First-principles data

| compound | symmetry | theory | powder d [pm/V] | largest d with pump and harmonic polarised alike [pm/V] | Miller ratio [pm/V] |
|---|---|---|---|---|---|
| O7Sc3V | C2221 | r2SCAN | 2.06 | 2.82 | 0.019 |